Calculated properties

Formula & Symmetry & Case & Theory & Remark & Result \\
\hline
CdCr$_2$Se$_4$ spinel & - & - & PBE+D3 & D3 may have made this false & modulus of elasticity in shear (isotropic) 24.0 GPa; isotropic Young's modulus 65.2 GPa; isotropic Poisson's ratio 0.355; elastic stiffness c11 94.8 GPa; elastic stiffness c12 65.0 GPa; elastic stiffness c13 65.0 GPa \\
LaGaN & #166 & - & r2SCAN & - & EFG V$_{zz}$ (La) 1.70 ×10²¹ V/m²; η of the EFG at La 0.00; magnitude of the La quadrupole coupling constant 8.49 MHz; highest La NQR frequency 1.82 MHz; EFG V$_{zz}$ (Ga) 2.45 ×10²¹ V/m²; η of the EFG at Ga 0.00 \\
C$_{12}$H$_{16}$CdN$_2$O$_8$ & #12 & pressure: 4.5 GPa & rVV10 & - & directional harmonic mean hole mass ⟨1/m$_h$*⟩⁻¹ 2.521 m₀ \\
ZrPd$_6$Al$_5$ & #65 & - & r2SCAN & - & distance between the nearest palladium and aluminum atoms 2.60 Å; distance between the nearest zirconium and palladium atoms 2.74 Å \\